Calculated properties

With DFT-PBEsol, we obtain for monoclinic LaAuSe2 (space group C2/m, #12) a unit cell volume (8 atoms) of 230.1 Å³ and a volume per atom of 28.76 Å³.
Calculations on rhombohedral Ba2LaCu4 (space group R-3m, #166) with r2SCAN+rVV10 yield a unit cell volume (hexagonal axes, 21 atoms) of 593.7 Å³ and a volume per atom of 28.27 Å³.
With DFT-r2SCAN, we obtain for rhombohedral Zr4RhIr2 (space group R-3m, #166) a unit cell volume (hexagonal axes) of 410.8 Å³, a number of atoms in the cell of 21 and a volume per atom of 19.56 Å³.
With r2SCAN+D3(BJ), we obtain for monoclinic MgCd2Cl6 (space group C2/m, #12) a unit cell volume (18 atoms) of 432.2 Å³.
With WC, we obtain for tetragonal LaCa4Mg (space group P4/mmm, #123) a unit cell volume of 217.5 Å³ and a number of atoms in the cell of 6.
Calculations on YCr4Fe8 (space group I4/mmm) with DFT-PBEsol yield a unit cell volume (26 atoms) of 307.6 Å³.
With DFT-r2SCAN, we obtain for orthorhombic BiSbO3 (space group Pna2_1, #33) a unit cell volume of 354.7 Å³, a number of atoms in the cell of 20 and a volume per atom of 17.74 Å³.
Calculations on hexagonal Ni3SnSi (space group P-6m2, #187) with DFT-r2SCAN yield a unit cell volume of 66.50 Å³, a number of atoms in the cell of 5 and a volume per atom of 13.30 Å³.
Calculations on tetragonal barium tungsten oxide (space group I-42m, #121) with DFT-PBE yield a unit cell volume of 232.6 Å³, a number of atoms in the cell of 12 and a volume per atom of 19.38 Å³.
With r2SCAN+SOC, we obtain for YCuP (space group P-62m) a unit cell volume (Z = 3) of 155.7 Å³.
With PET-MAD-S 1.6 (machine-learned potential), we obtain for cubic Ba4Po3S (space group Pm-3m, #221) a unit cell volume of 343.2 Å³ and a number of formula units Z of 1.
With DFT-r2SCAN, we obtain for tetragonal tungsten digermanide (space group I4/mmm, #139) a unit cell volume of 90.36 Å³, a number of atoms in the cell of 6 and a volume per atom of 15.06 Å³.
Calculations on monoclinic Ga6Al2P4Sb3As (space group Cm, #8) with PET-OMat-S (machine-learned potential) yield a unit cell volume of 778.6 Å³ and a number of formula units Z of 2.
Calculations on monoclinic Li2SeCl6 (space group C2, #5) with r2SCAN+rVV10 yield a unit cell volume (Z = 2) of 393.7 Å³.
With MACE-MPA-0 (machine-learned potential), we obtain for rhombohedral Au5Sn (space group R32, #155) a unit cell volume (hexagonal axes, 18 atoms) of 342.2 Å³.
Calculations on triclinic Ca2Se7O16 (space group P1, #1) with DFT-r2SCAN yield a unit cell volume (25 atoms) of 417.3 Å³ and a volume per atom of 16.69 Å³.
Calculations on BaBi3 (space group C2/m) with DFT-r2SCAN yield a unit cell volume of 613.9 Å³ and a number of formula units Z of 4.
With DFT-PBEsol, we obtain for cubic Pt3Au (space group Pm-3m, #221) a unit cell volume (4 atoms) of 61.89 Å³.
Calculations on trigonal InAlN2 (space group P3m1, #156) with DFT-PBE yield a unit cell volume of 53.49 Å³ and a number of formula units Z of 1.
With DFT-HSE06, we obtain for Zr2N2Te (space group P63/mmc) a unit cell volume of 164.9 Å³, a number of formula units Z of 2 and a volume per atom of 16.49 Å³.
With PET-OMat-S (machine-learned potential), we obtain for cubic ZrCoBi (space group F-43m, #216) a unit cell volume of 241.7 Å³ and a number of atoms in the cell of 12.
With r2SCANh, we obtain for trigonal BaMgZnP2 (space group P3m1, #156) a unit cell volume of 117.8 Å³, a number of atoms in the cell of 5 and a volume per atom of 23.57 Å³.
Calculations on monoclinic BiSc2Se5 (space group C2/m, #12) with r2SCAN+rVV10 yield a unit cell volume (Z = 4) of 840.0 Å³.
Calculations on orthorhombic lead niobate (space group Pnma, #62) with DFT-r2SCAN yield a unit cell volume (36 atoms) of 483.1 Å³.
Calculations on orthorhombic magnesium tetraboride (space group Pnma, #62) with DFT-HSE06 yield a unit cell volume of 176.6 Å³ and a number of atoms in the cell of 20.
Calculations on trigonal ordered Ta0.75Nb0.25Se2 (space group P-3m1, #164) with DFT (LDA) yield a unit cell volume (12 atoms) of 244.8 Å³.
Calculations on tetragonal HfAuSiAs (space group P4/nmm, #129) with DFT-r2SCAN yield a unit cell volume of 142.9 Å³ and a number of formula units Z of 2.
Calculations on cubic KLiTi4O8 (space group F-43m, #216) with MACE-MPA-0 (machine-learned potential) yield a unit cell volume of 678.4 Å³ and a number of formula units Z of 4.
Calculations on AlSI (space group P21/m) with HSE06+D3(BJ) yield a unit cell volume of 169.1 Å³, a number of formula units Z of 2 and a volume per atom of 28.18 Å³.
With DFT-r2SCAN, we obtain for tetragonal Fe2AlB2 (space group P4/mbm, #127) a unit cell volume of 265.5 Å³, a number of atoms in the cell of 30 and a volume per atom of 8.850 Å³.
With AM05, we obtain for hexagonal YAgSi (space group P-6m2, #187) a unit cell volume (3 atoms) of 58.58 Å³.
With PET-OMAD-S (machine-learned potential), we obtain for tetragonal TiPd2Zn (space group P4/mmm, #123) a unit cell volume of 58.31 Å³, a number of formula units Z of 1 and a volume per atom of 14.58 Å³.